## Pb2SiSe4 (P21/c)
r²SCAN results
unit cell volume: 838.0 Å³
number of formula units Z: 4